{"formula": "HfCrIr6", "sg": "P4/mmm, tetragonal", "xc": "PBEsol", "V/N [Å³/atom]": 14.3}
{"formula": "I4/mmm TiGa3(001) on P-4m2 CdZnTe2(100) [zincblende (110)]", "xc": "r²SCAN+rVV10", "minimum distance across the interface d_min [Å]": 2.73, "interface dipole [eV]": 0.0377}
{"formula": "K3Mg2ZnF9", "sg": "P-3m1, trigonal", "xc": "r²SCAN", "computed smallest direct band-gap energy E_g,dir [eV]": 6.89}
{"formula": "Fe5Al4Si", "sg": "P4/mmm, tetragonal", "xc": "Meep, on r²SCAN", "wire-grid polarizer extinction ratio at 365 nm [dB]": 27.3, "pass-axis transmittance of the wire grid at 365 nm [%]": 65}